First-principles data

crystal & symmetry & theory & remark & B/G ratio & longitudinal acoustic velocity [km/s] & shear-wave speed c$_{s}$ [km/s] & mean acoustic wave velocity [km/s] & Debye temperature T$_{D}$ [K] & minimum lattice thermal conductivity [W m⁻¹ K⁻¹] \\
\hline
Cu$_{5}$Ni$_{5}$Sr$_{2}$ & Pmmm & r2SCAN meta-GGA & metallic, and in good metals electrons carry most of the heat & 2.12 & 4.98 & 2.68 & 2.99 & 364 & 0.96 \\
Li3RuO4 & P2/c & r2SCAN meta-GGA & - & 1.54 & 6.54 & 3.86 & 4.27 & 615 & 1.9 \\
Zr4Ru5In & P4/mmm & r2SCAN meta-GGA & metallic, and in good metals electrons carry most of the heat & 2.09 & 5.70 & 3.08 & 3.44 & 397 & 0.99 \\
ZrP$_{2}$Se$_{6}$ & P4$_{2}$/m & r2SCAN+rVV10 & - & 1.71 & 3.23 & 1.85 & 2.05 & 204 & 0.43 \\